tetragonal MgHgZn2Se4 (I-4) | a fit to the RPA's screening (on r2SCAN's bands) | range-separation parameter μ 1.18 Å⁻¹
CaAl2O4 (P21/m) | a fit to the RPA's screening (on r2SCAN's bands) | range-separation parameter μ 1.48 Å⁻¹
orthorhombic NdLuSc2O6 (Pmc21) | a fit to the RPA's screening (on r2SCAN's bands) | range-separation parameter μ 1.45 Å⁻¹
In2TeSe (R3m) | a fit to the RPA's screening (on r2SCAN's bands) | range-separation parameter μ 1.12 Å⁻¹
MgCdZn2Te4 (I-42m) | a fit to the RPA's screening (on r2SCAN's bands) | range-separation parameter μ 1.13 Å⁻¹
rhombohedral LuInO3 (R-3) | a fit to the RPA's screening (on r2SCAN's bands) | range-separation parameter μ 1.45 Å⁻¹